Q: What does r2SCAN+rVV10 give for CuSe2Br (P21/c)?
A: The layer thickness between outermost nuclei is 3.17 Å, the layer spacing in the crystal is 5.30 Å and the shortest contact between layers is 3.42 Å.

Q: What does r2SCAN+rVV10 give for orthorhombic V(CN2)F (Cmcm, No. 63)?
A: The layer thickness between outermost nuclei is 6.26 Å, the layer spacing in the crystal is 4.74 Å and the shortest contact between layers is 2.87 Å.